| Compound | Symmetry | Method | Result |
|---|---|---|---|
| trigonal Fe1 O6 Pb1 Te1 | P312 | PBEsol | volume of the unit cell (9 atoms) 119.2 Å³; volume per atom 13.24 Å³ |
| tetragonal Hf1 N5 Ti4 | I4/mmm | r2SCAN | conventional cell volume 200.0 Å³; number of atoms in the cell 20 |
| rhombohedral Ba1 Sr1 Te2 | R3̄m | r2SCAN | unit cell volume (hexagonal axes) 489.5 Å³; number of atoms in the cell 12 |
| orthorhombic Be8 Ta3 Zr1 | Fmmm | PET-OMat-S (machine-learned potential) | conventional cell volume 572.9 Å³; number of atoms in the cell 48 |